According to DFT-r2SCAN, tetragonal AlPt2Zn [No. 139] has a net moment m per formula unit of 0.00 μ_B. According to r²SCANh, cubic Al2CoO4 [No. 227] has a net moment m per formula unit of 0.00 μ_B. According to DFT-PBE, monoclinic AgAlS4Si [No. 7] has a net moment m per formula unit of 0.00 μ_B. At the DFT-r2SCAN level, monoclinic Ag2GeS2Te [No. 9] shows a net moment m per formula unit of 0.00 μ_B. According to r²SCAN+U, tetragonal Mg4Mn2O8Si [No. 139] has a net moment m per formula unit of 0.00 μ_B. At the DFT-r2SCAN level, Sr3ScCrO6 [R-3c] shows a net moment m per formula unit of 0.00 μ_B. According to r²SCAN+rVV10, orthorhombic FNZr [No. 69] has a net moment m per formula unit of 0.00 μ_B. At the DFT-PBE level, monoclinic Ge4MnTa [No. 12] (remark: another spin order may be lower) shows a net moment m per formula unit of 0.98 μ_B.